When BaSnHf<sub>2</sub>O<sub>6</sub> [Pmm2] is calculated with MACE-MPA-0 (machine-learned potential), the volume of the unit cell (10 atoms) is 148.4 Å³.
We ran PET-OMat-S (machine-learned potential) on LiMg<sub>2</sub> [P6<sub>3</sub>/mmc] and found that its volume of the unit cell is 129.4 Å³ and its number of atoms in the cell is 6.
When CsTlFe<sub>2</sub>O<sub>4</sub> [P1] is calculated with r²SCAN+rVV10, the volume of the unit cell is 455.0 Å³ and the number of atoms in the cell is 24.
We ran DFT-r2SCAN on terbium niobate (TbNbO<sub>4</sub>) [C2/m] and found that its volume of the unit cell is 319.9 Å³, its number of formula units Z is 4 and its volume per atom is 13.33 Å³.
We ran DFT-PBEsol on Sc3IrGa2Al3 [P-62m] and found that its volume of the unit cell is 155.5 Å³ and its number of formula units Z is 1.
When tetrahedrite Cu<sub>12</sub>Sb<sub>4</sub>S<sub>13</sub> is calculated with DFT-r2SCAN, the volume of the unit cell (58 atoms) is 1094 Å³ and the volume per atom is 18.87 Å³.
We ran r²SCAN+D3(BJ)-ATM on Cs2PdSe2 [Immm] and found that its volume of the unit cell is 320.6 Å³ and its number of formula units Z is 2.
We ran PET-OMAD-S (machine-learned potential) on CsRbSi<sub>2</sub>H<sub>4</sub> [P1] and found that its volume of the unit cell (8 atoms) is 197.0 Å³.
We ran DFT-r2SCAN on K<sub>3</sub>Ag<sub>3</sub>ZnF<sub>8</sub> [R-3m] and found that its volume of the unit cell (hexagonal axes, Z = 3) is 763.6 Å³.
We ran DFT-r2SCAN on Mg<sub>6</sub>In<sub>2</sub>Ga [Immm] and found that its volume of the unit cell (Z = 2) is 387.6 Å³ and its volume per atom is 21.54 Å³.
When MgTe2O5 [Pbcn] is calculated with DFT-r2SCAN, the volume of the unit cell is 466.9 Å³ and the number of formula units Z is 4.
We ran DFT-PBEsol on ScGaAl<sub>2</sub>O<sub>6</sub> [R3] and found that its volume of the unit cell (hexagonal axes) is 284.3 Å³, its number of atoms in the cell is 30 and its volume per atom is 9.478 Å³.
When rocksalt rubidium iodide is calculated with DFT-PBEsol, the volume of the unit cell (8 atoms) is 388.5 Å³ and the volume per atom is 48.56 Å³.
We ran vdW-DF-cx on orthorhombic chromium monoboride and found that its volume of the unit cell is 65.76 Å³ and its number of formula units Z is 4.
When La3Ag3Al2 [Cm] is calculated with DFT-r2SCAN, the volume of the unit cell is 1587 Å³ and the number of atoms in the cell is 64.
We ran DFT-PBEsol on CrHf<sub>2</sub>NbN<sub>4</sub> [I-4m2] and found that its volume of the unit cell (Z = 2) is 169.3 Å³.
We ran r²SCAN+rVV10 on RbYS4 [P4/nbm] and found that its volume of the unit cell is 287.0 Å³ and its number of atoms in the cell is 12.
We ran DFT-r2SCAN on Ti<sub>3</sub>IrBe<sub>3</sub>Si<sub>2</sub> [P-62m] and found that its volume of the unit cell is 116.0 Å³, its number of formula units Z is 1 and its volume per atom is 12.89 Å³.
When Hg<sub>5</sub>Cd<sub>5</sub>Te<sub>2</sub>S<sub>8</sub> [P2<sub>1</sub>] is calculated with r²SCAN+rVV10, the volume of the unit cell is 1076 Å³ and the number of formula units Z is 2.
We ran DFT-HSE06 on LuFeSi [Cmcm] (remark: doubtful: it relaxed to a cell whose proportions differ from the given one's by over 8%) and found that its volume of the unit cell (12 atoms) is 210.8 Å³.
We ran DFT-PBEsol on KSnSe<sub>2</sub>S [P-1] and found that its volume of the unit cell (10 atoms) is 297.6 Å³ and its volume per atom is 29.76 Å³.
We ran r²SCAN+U on Pu<sub>2</sub>HCl<sub>8</sub> [P-1] and found that its volume of the unit cell (Z = 1) is 301.9 Å³.
When NiPdZn<sub>2</sub> [P4/mmm] is calculated with DFT-r2SCAN, the volume of the unit cell (4 atoms) is 51.04 Å³.
We ran PET-MAD-S 1.6 (machine-learned potential) on Ga<sub>5</sub>P<sub>2</sub>Sb<sub>3</sub> [Imm2] and found that its volume of the unit cell is 501.6 Å³ and its number of formula units Z is 2.